First-principles data

Compound; Symmetry; Method; Result
pyrite-type IrO2; -; PBEsol; "unit cell volume 115.0 Å³; number of atoms in the cell 12"
ScCu5; P6/mmm; LDA; "unit cell volume 79.05 Å³; number of formula units Z 1"
TaAg2In; P2/m; BEEF-vdW; "unit cell volume 77.68 Å³; number of atoms in the cell 4"
CsScS2; R-3m; MACE-MPA-0 (machine-learned potential); "unit cell volume (hexagonal axes) 315.2 Å³; number of atoms in the cell 12"
K2LiBO3; C2; r2SCAN; "unit cell volume 377.4 Å³; number of atoms in the cell 28"
B2 ScRu; Pm-3m; LDA; "unit cell volume (2 atoms) 30.96 Å³; volume per atom 15.48 Å³"
Fr2AgBiBr3Cl3; Fmm2; PBEsol; unit cell volume (Z = 4) 1319 Å³
Hg2MgSeTe2; P3m1; vdW-DF3-opt2; unit cell volume (Z = 1) 196.6 Å³
PtAl; P63/mmc; r2SCAN; "unit cell volume 66.43 Å³; number of atoms in the cell 4"
stannite BeCu2SnS4; -; LDA; "unit cell volume (16 atoms) 279.1 Å³; volume per atom 17.44 Å³"
MnNi2Au; I4/mmm; r2SCAN; "unit cell volume 104.4 Å³; number of atoms in the cell 8"
Zn2GeO4; I-42m; vdW-DF; "unit cell volume 195.1 Å³; number of formula units Z 2"
MoPt3; P4/mmm; optB88-vdW; "unit cell volume 62.41 Å³; number of atoms in the cell 4; volume per atom 15.60 Å³"
CdIn4P4Se; R3m; r2SCAN+rVV10; "unit cell volume (hexagonal axes) 780.3 Å³; number of atoms in the cell 30; volume per atom 26.01 Å³"
Ge2Te3; R-3m; rev-vdW-DF2; "unit cell volume (hexagonal axes) 408.8 Å³; number of formula units Z 3"
V3FeCo4; I4/mmm; MACE-MPA-0 (machine-learned potential); unit cell volume (Z = 2) 182.8 Å³
La3Rh8In; R3m; r2SCAN; unit cell volume (hexagonal axes, 36 atoms) 658.1 Å³
TaNbP2; Imm2; PBE; "unit cell volume 127.7 Å³; number of formula units Z 2"
WPd3; I4/mmm; EAM (force field); unit cell volume (8 atoms) 125.9 Å³
NaBiHf2O6; P4mm; MACE-MPA-0 (machine-learned potential); "unit cell volume 143.5 Å³; number of atoms in the cell 10"
γ-InSe; R3m; r2SCAN+D3(BJ); unit cell volume (hexagonal axes, 12 atoms) 354.7 Å³
TaOsIr2; P4/mmm; r2SCAN; unit cell volume (Z = 1) 59.28 Å³
KLi2LuSb2; P-3m1; PET-OMAD-S (machine-learned potential); "unit cell volume (6 atoms) 157.5 Å³; volume per atom 26.25 Å³"
V5Pt; C2/m; r2SCAN; unit cell volume (Z = 2) 161.3 Å³
filled skutterudite PrOs4P12; -; MACE-MPA-0 (machine-learned potential); unit cell volume (Z = 2) 532.9 Å³
RuGe2; I4/mcm; PET-MAD-S 1.6 (machine-learned potential); "unit cell volume 185.4 Å³; number of atoms in the cell 12"
TiTaMn4; F-43m; PBEsol; unit cell volume (Z = 4) 301.0 Å³
Bi2AlS4Cl; C2/m; PBEsol; unit cell volume (16 atoms) 354.5 Å³
Mg2WPt9; P4/mmm; r2SCAN; "unit cell volume (12 atoms) 182.3 Å³; volume per atom 15.19 Å³"
La2AuAl7; P4mm; PBEsol; "unit cell volume 206.0 Å³; number of atoms in the cell 10"
Na2CdSn; P63/mmc; MACE-MPA-0 (machine-learned potential); "unit cell volume 220.6 Å³; number of atoms in the cell 8"
rock-salt VH; Fm-3m; PBE; "unit cell volume 61.38 Å³; number of formula units Z 4; volume per atom 7.672 Å³"